Computed values

Calculations on MgF2 (magnesium difluoride) in Imma, orthorhombic with r2SCAN yield a me* of 0.68 m₀.
With r2SCAN+U, we obtain for TiTa3O6 in R-3, rhombohedral (at T = 300 K) a heat-carrier mean free path (median) of 130 nm, a median group velocity of heat-carrying phonons of 3.1 km s⁻¹ and a thermal-conductivity-weighted median phonon lifetime of 36 ps.
With r2SCAN, we obtain for Li5NIBr in Imm2 a mean Bader charge on lithium atoms of 0.88 e, a mean Bader charge on nitrogen atoms of -2.49 e, a mean Bader charge on iodine atoms of -0.94 e and a mean Bader charge on bromine atoms of -0.95 e.
With HISS, we obtain for a (010)-oriented surface of Pb3CdSSe3 in Cm, monoclinic (slab thickness = 4.2 Å) (remark: doubtful: it includes the strain energy of another functional's geometry) a γ_surf of 0.16 J/m2.
Calculations on Mn2PdAu3 in Cmmm with r2SCAN yield a N(EF) including spin-orbit coupling of 0.41 per eV per atom.
Calculations on Ba2In2P2O in I4/mmm, tetragonal with HSE06 yield an electronic density of states near the Fermi level (within about 0.2 eV) of 0.358 states/eV per atom.
With HSE06, we obtain for the V_N-Cd_Ga complex in wurtzite gallium(III) nitride a pair binding energy for p-type limit, EF = Ev (> 0 is attractive) of 1.69 eV, a pair binding energy for EF = Ev + Eg/2 (> 0 is attractive) of 1.77 eV, a pair binding energy for n-type limit, EF = Ec (> 0 is attractive) of 1.66 eV and a pair binding energy for neutral defects (> 0 is attractive) of 4.39 eV.
With r2SCAN+U, we obtain for a (110)-oriented surface of SrAg2MnV2O8 in C2/c, monoclinic (top layer O (out of AgVO2), then O, AgO, V, AgVO (out of AgVO2) and O, from the bulk band edges) a surface electron affinity (EA) of 4.61 eV.
Calculations on MgHf2Rh4Sn in R-3m, rhombohedral with r2SCAN yield a perceptual lightness L* of 70, an a* value of 7, a CIELAB b* of -1 and a chroma C* of 7.
With r2SCAN + spin-orbit coupling, we obtain for p-type carriers in Y3AlO6 in Cmc21, orthorhombic a Seebeck coefficient α for a doping density of 1e+18/cm³ at 600 K of 720 μV/K, a Seebeck coefficient α for a doping density of 1e+19/cm³ at 600 K of 522 μV/K, a Seebeck coefficient α for a doping density of 1e+20/cm³ at 600 K of 324 μV/K and a Seebeck coefficient α for a doping density of 1e+21/cm³ at 600 K of 130 μV/K.
Calculations on O vacancy in quartz-type BAsO4 in P3121 (site 6c at 0.13 0.72 0.29, in the growth that favours it most) with r2SCAN with HSE06 band edges (remark: further charges may be stable) yield a midgap formation energy of 1.41 eV.
Calculations on SrInIrO6 in P-31c with r2SCAN yield an Ir local moment of 0.76 μB and an O local moment of 0.12 μB.
With r2SCAN, we obtain for recoil-free γ-ray resonance absorption by iridium-193 in ScRu2IrC in P4/mmm, tetragonal an Ir isomer shift δ (vs. Ir metal) of 0.04 mm/s.
With r2SCAN+rVV10, we obtain for amorphous Al80Na20 oxide (remark: a learned potential made the glass) a dens. of 2.906 g/cc, a Young's modulus E of 123.008 GPa, a cation coordination number (mean) of 4.650, an average bond length of 1.955 angstrom and an energy of formation ΔEf of -3.063 eV atom⁻¹.
Calculations on Ca2Ni7P4 in Pmn21 with r2SCAN yield a DOS at the Fermi level of 0.55 per eV per atom.
With HSE06, we obtain for Cr2N (chromium heminitride) in I41/amd, tetragonal a calculated energy gap of 0.00 eV. Measurements on Cr2N (P-31m) find a band gap of 0 eV (metallic, no gap).
With r2SCAN, we obtain for Cu2TiS4 in Imma a ρλ product along the least favorable axis of 221 ×10⁻¹⁶ Ω m².
With r2SCAN+U, we obtain for Ag2VO(P2O7) in P21/c, monoclinic (remark: without LO-TO splitting) an ω_max(Γ) of 1180 cm⁻¹.
Calculations on LaTiSbO6 in Pna21, orthorhombic with r2SCAN yield a number of 5d electrons per lanthanum atom in filled states of 1.1, an occupied La 5d band centre relative to the VBM of -2.52 eV, a number of 4f electrons per lanthanum atom in filled states of 0.2, an occupied La 4f band centre relative to the VBM of -1.55 eV, a number of 3d electrons per titanium atom in filled states of 1.9 and an occupied Ti 3d band centre relative to the VBM of -2.83 eV.
Calculations on ScPdLiAl in I-4m2, tetragonal with MACE-MPA-0 (machine-learned potential) yield a polycrystalline longitudinal elastic wave velocity vl of 5.421 km s⁻¹, a shear sound speed (polycrystalline) of 3.031 km s⁻¹ and a Debye temperature from elastic wave velocities of 397.5 K.
Calculations on the point defect Ga_i in wurtzite carborundum with r2SCAN, against HSE06's band edges yield an energy separation between the deepest defect level and the nearest band edge of 1.32 eV.
Calculations on Na4Cu2S3 in I41/a, tetragonal with r2SCAN yield an energy above the convex hull of 2 meV per atom, a cohesive energy (E_coh) of 3.29 eV atom⁻¹ and a crystallographic density Dx of 2.58 g/cc.
With r2SCAN, we obtain for Hf2Hg in I4/mmm, tetragonal a small-sphere absorption in water over the 400–700 nm range of 10 μm²/μm³ and a small-sphere absorption in water over the 700–1350 nm range of 4.5 μm²/μm³.
Calculations on a (114)-oriented surface of Mn3Co4Ga in I4/mmm, tetragonal with r2SCAN yield an E_vac − EF of 4.51 eV.
With r2SCAN+rVV10, we obtain for AmSe2I2 in P-1 an absolute value of the spin moment μS at the Am site (SOC included) of 5.72 μB and an absolute value of the spin moment μS at the Se site (SOC included) of 0.19 μB.
With r2SCAN+rVV10, we obtain for Fm-3m La(111) on Pm-3m ScPt(110) an interfacial work of separation of 2.13 J/m2, a shortest interatomic distance across the interface of 2.88 angstrom and a contact potential difference of -0.31 eV.
With PBEsol, we obtain for Pb3ZnSTe2Se in Pm, monoclinic (-1.2% uniaxial strain parallel to [001]) a strain energy per atom of 0.383 meV per atom and a uniaxial stress (tension positive) of -0.348 GPa.
Calculations on Mg2Pd in I4/mmm, tetragonal with BEEF-vdW (remark: without LO-TO splitting) yield an ω_max(Γ) of 292 cm⁻¹.
With r2SCAN+SOC, we obtain for the (10-10) surface of Mg3Y3AuCu2 in P-62m (19.2 Å film) (remark: doubtful: it includes the strain energy of another functional's geometry) a γ_surf of 1.26 J/m2.
With r2SCAN+D3(BJ)-ATM, we obtain for a (100)-oriented surface of Sr2Pt4Si3 in I-4m2, tetragonal (slab thickness = 4.1 Å) an electronic density of states near the Fermi level (within about 0.2 eV) of 0.468 states/eV per atom.
With r2SCAN+rVV10, we obtain for cubic SrHg (100) on top of orthorhombic ZnSb (100) a shortest interatomic distance across the interface of 3.07 angstrom and an interfacial dipole shift of -1.44 eV.
Calculations on Rh2PdSi2 in P4/mbm, tetragonal with r2SCAN yield a ρλ product along the least favorable axis of 17.3 ×10⁻¹⁶ Ω m².